Computed values

Task: estimate the a model fitted to full electron-phonon transport (PBEsol, on bands fitted to HSE06's, with spin-orbit coupling) result for GaCsSe2 (C2/c, monoclinic) (carriers: holes).
Answer: best power factor with holes, as a mean over directions, by a model fitted to full matrix elements 3.1 μW/(cm K²)

Task: estimate the a model fitted to full electron-phonon transport (PBEsol, on bands fitted to HSE06's) result for CsErSe2 (R-3m).
Answer: best power factor with holes, as a mean over directions, by a model fitted to full matrix elements 4.8 μW/(cm K²)